- Sr24SnGe7O40 in Imm2, orthorhombic: r2SCANh cell volume (144 atoms) 2144 Å³
- Sc3Ni2Cd in P4/mmm: hybrid DFT (HSE06) volume of the conventional unit cell (Z = 1) 107.2 Å³, volume per atom 17.86 Å³
- Zr5Nb2N7 in C2/m, monoclinic: DFT (r2SCAN) unit cell volume 328.0 Å³, number of atoms in the cell 28
- OsF5 in P2_1/c, monoclinic: r2SCAN+rVV10 conventional cell volume (48 atoms) 622.1 Å³, volume per atom 12.96 Å³
- AlOCl in Pmmn, orthorhombic: r2SCAN0 volume of the conventional unit cell (Z = 2) 90.96 Å³
- BeCO3 in P3_121, trigonal: r2SCAN+rVV10 unit cell volume 128.6 Å³, number of formula units Z 3, volume per atom 8.570 Å³
- Fe4CoNi3Pt4 in Imm2, orthorhombic: MACE-MPA-0 (machine-learned potential) conventional cell volume (24 atoms) 314.0 Å³
- Zr2RuN2 in I4/mmm: DFT (r2SCAN) volume of the unit cell 125.6 Å³, number of formula units Z 2